{"formula": "MnCoRhSb", "sg": "F-43m, No. 216", "xc": "r²SCAN", "mean atoms-in-molecules (AIM) basin volume for Mn [Å³]": 10.9, "mean atoms-in-molecules (AIM) basin volume for Co [Å³]": 12.5, "mean atoms-in-molecules (AIM) basin volume for Rh [Å³]": 17.4, "mean atoms-in-molecules (AIM) basin volume for Sb [Å³]": 17.9}